DFT results

| compound | space group | case | theory | result |
|---|---|---|---|---|
| Cs2KSb | F-43m | temperature: 300 | Boltzmann equation in PET-MAD, on a structure that the potential relaxed and DFT didn't | mean ratio of phonon linewidth to phonon frequency at 300 K from the Boltzmann equation with MLIP force constants 24.43 % |
| spinel GeNi₂O₄ | - | temperature: 300 | Boltzmann equation in PET-OMat, on a structure that the potential relaxed and DFT didn't | mean ratio of phonon linewidth to phonon frequency at 300 K from the Boltzmann equation with MLIP force constants 1.00 %; fractional contribution of the wave-like channel to κ_ph at T = 300 K from the BTE using a machine-learning potential (MLP) 2.00 %; four-phonon scattering fraction for heat-carrying phonons at 300 K (BTE, MLIP) 3.0 %; MLIP-BTE mean free path Λ_50 at 50% thermal conductivity accumulation at 300 K 122.1 nm |